MnCoGe (P6_3/mmc)
functional: LDA
net moment per formula unit: 3.07 μB

Ag2CdSnTeSe3 (Cm)
functional: r2SCAN+rVV10
total magnetic moment: 0.00 μB per formula unit

CsRbSn2Br6 (Fm-3m)
functional: HSEsol
net moment per formula unit: 0.00 μB

Ag4ZrF10 (I4/m)
functional: r2SCAN
net magnetic moment: 2.00 μB per formula unit

KBa3SrBi3 (P6_322)
functional: r2SCAN+rVV10
magnetic moment per formula unit: 0.00 μB

YBiCoO6 (P-1)
functional: r2SCAN+U+rVV10
total spin moment: 0.00 μB/formula unit

RbMoRe2As3 (Immm)
functional: r2SCAN+rVV10
magnetic moment: 0.00 μB/formula unit

Fe5PtPdNi (Amm2)
functional: PBEsol
remark: another spin order may be lower
total magnetic moment: 14.60 μB per formula unit

Ca6VO8 (Fm-3m)
functional: r2SCAN
remark: the magnetic order is undecided
total spin moment: 0.00 μB per formula unit

La3Te2Br2 (R-3m)
functional: vdW-DF3-opt2
total magnetic moment per formula unit: 0.00 μB

Mn5GeO12 (Cmmm)
functional: r2SCAN
net magnetic moment: 0.00 μB per formula unit

VSbO2F2 (C2/c)
functional: r2SCAN
magnetic moment: 0.00 μB/formula unit

InTe2Se (P2_1/c)
functional: r2SCAN+rVV10
net magnetic moment: 0.00 μB per formula unit

MnIrO4 (P2/m)
functional: rVV10
remark: another spin order may be lower
total magnetic moment: 2.19 μB per formula unit

TbSH (P4/nmm)
functional: r2SCAN
remark: another spin order may be lower
M_tot per f.u.: 6.0 μ_B

In2ZrBr6 (Fm-3m)
functional: optB86b-vdW
total spin moment: 0.00 μB per formula unit

KAgPo (P4/nmm)
functional: r2SCAN+rVV10
magnetic moment: 0.00 μB per formula unit

WReCo2 (Amm2)
functional: r2SCAN
total magnetic moment: 0.00 μB/formula unit

Mg3NiGe2O8 (P-3m1)
functional: PBE+U
net moment: 0.00 μB/formula unit

RhCuZn2 (P4/mmm)
functional: LDA
total magnetic moment per formula unit: 0.00 μB

Li2Sr6Cr2ON8 (P-1)
functional: r2SCAN
total magnetic moment per formula unit: 0.00 μB

Sc3Ge (Pbcm)
functional: r2SCAN
remark: the magnetic order is undecided
magnetic moment: 0.00 μB per formula unit

LaCuF5 (C2/c)
functional: r2SCAN+U
total magnetic moment: 0.00 μB per formula unit

Fe6Ga2C (P4/mmm)
functional: PBEsol+SOC
net magnetic moment: 10.33 μB/formula unit

Hf3Ir3Co3Al2In (Imm2)
functional: AM05
remark: another spin order may be lower
total spin moment: 2.88 μB per formula unit

Pd9B (P-31m)
functional: r2SCAN
remark: the magnetic order is undecided
magnetic moment: 0.71 μB/formula unit

Li4AlSbO6 (C2)
functional: r2SCAN+U
total spin moment: 0.00 μB/formula unit

Cd3ZnS4 (P-43m)
functional: r2SCAN+rVV10
magnetic moment: 0.00 μB per formula unit

Co9Ni2Ir (P-62m)
functional: PBEsol+SOC
remark: another spin order may be lower
total magnetic moment: 16.30 μB per formula unit

Fe2Co2PtNi (P-3m1)
functional: HSE06
remark: another spin order may be lower
net magnetic moment: 10.82 μB/formula unit

Cs2IrCl4Br2 (I4/mmm)
functional: SCAN+rVV10
remark: another spin order may be lower
total magnetic moment: 1.00 μB per formula unit

Tl11Sr12AuBr24Cl12 (Imm2)
functional: r2SCAN+rVV10
magnetic moment: 0.00 μB/formula unit